Computed values

According to anisotropic Eliashberg theory in PBEsol, MoB (I41/amd) has a T_c obtained by solving the anisotropic Eliashberg equations of 0.5 K.
At the anisotropic Eliashberg theory in PBEsol level, Pd2AlSi (Fm-3m) shows a T_c obtained by solving the anisotropic Eliashberg equations of 3.4 K.